Simulation summary

At the DFT-r2SCAN level, orthorhombic C2 Hf1 N4 (Pbcn, #60) shows a hafnium phonon band centre of 146 1/cm, a carbon phonon band centre of 867 1/cm and a nitrogen phonon band centre of 591 1/cm.
According to r2SCAN+rVV10, rhombohedral Cr1 Ge1 Te3 (R$\bar{3}$, #148) has a chromium phonon band centre of 199 1/cm, a germanium phonon band centre of 191 1/cm and a tellurium phonon band centre of 106 1/cm.
According to DFT-r2SCAN, double perovskite Sr$_2$NdBiO$_6$ has a strontium phonon band centre of 128 1/cm, a neodymium phonon band centre of 147 1/cm, a bismuth phonon band centre of 163 1/cm and an oxygen phonon band centre of 359 1/cm.
At the r2SCAN+rVV10 level, tetragonal Ag1 Cu1 Ga1 In1 Te4 (I$\bar{4}$, #82) shows a silver phonon band centre of 83 1/cm, a copper phonon band centre of 123 1/cm, an indium phonon band centre of 115 1/cm, a gallium phonon band centre of 161 1/cm and a tellurium phonon band centre of 114 1/cm.
According to r2SCAN+U, orthorhombic Mn1 O5 Se2 (Pbcn, #60) has a manganese phonon band centre of 184 1/cm, a selenium phonon band centre of 245 1/cm and an oxygen phonon band centre of 409 1/cm.
At the DFT-r2SCAN level, monoclinic La2 N1 P1 (P2/c, #13) shows a lanthanum phonon band centre of 117 1/cm, a phosphorus phonon band centre of 226 1/cm and a nitrogen phonon band centre of 327 1/cm.
At the r2SCAN+rVV10 level, MgCdSn2P4 (I-4) shows a magnesium phonon band centre of 250 1/cm, a cadmium phonon band centre of 98 1/cm, a tin phonon band centre of 136 1/cm and a phosphorus phonon band centre of 281 1/cm.
At the r2SCAN+U level, monoclinic Ag2 Cu1 Fe1 O4 (P2/m, #10) shows a silver phonon band centre of 124 1/cm, a copper phonon band centre of 248 1/cm, an iron phonon band centre of 239 1/cm and an oxygen phonon band centre of 435 1/cm.
At the r2SCAN+U+rVV10 level, monoclinic F5 W1 (C2/c, #15) shows a tungsten phonon band centre of 177 1/cm and a fluorine phonon band centre of 315 1/cm.
According to DFT-r2SCAN, tetragonal K1 La1 Na1 Nb1 O5 (P4/nmm, #129) has a potassium phonon band centre of 99 1/cm, a sodium phonon band centre of 225 1/cm, a lanthanum phonon band centre of 136 1/cm, a niobium phonon band centre of 275 1/cm and an oxygen phonon band centre of 396 1/cm.
At the DFT-r2SCAN level, cubic Cs2 Er1 F6 Na1 (Fm$\bar{3}$m, #225) shows a cesium phonon band centre of 69 1/cm, a sodium phonon band centre of 188 1/cm, an erbium phonon band centre of 138 1/cm and a fluorine phonon band centre of 232 1/cm.
According to DFT-r2SCAN, orthorhombic Ga1 O4 Ta1 (Pnc2, #30) has a gallium phonon band centre of 220 1/cm, a tantalum phonon band centre of 182 1/cm and an oxygen phonon band centre of 476 1/cm.
At the DFT-r2SCAN level, cubic Al1 Ir1 Ti1 Zn1 (F$\bar{4}$3m, #216) shows a titanium phonon band centre of 267 1/cm, an iridium phonon band centre of 109 1/cm, a zinc phonon band centre of 140 1/cm and an aluminum phonon band centre of 292 1/cm.
According to r2SCAN+U, LaMn3Ga4O12 (Im-3) has a lanthanum phonon band centre of 146 1/cm, a manganese phonon band centre of 264 1/cm, a gallium phonon band centre of 236 1/cm and an oxygen phonon band centre of 456 1/cm.
According to r2SCAN+U, Ni2ScTaO6 (R3) has a nickel phonon band centre of 216 1/cm, a scandium phonon band centre of 282 1/cm, a tantalum phonon band centre of 171 1/cm and an oxygen phonon band centre of 449 1/cm.
According to DFT-r2SCAN, tetragonal Al1 O4 Pt1 (I4$_1$md, #109) has a ⟨ω$_{ph}$⟩ of 449 1/cm, a T$_D$ derived from the average phonon frequency of 862 K, a width of the widest forbidden frequency range between phonon bands of 70 1/cm, a vibrational energy at 0 K of 83.6 meV per atom and a c$_V$(298 K) of 0.354 J g⁻¹ K⁻¹.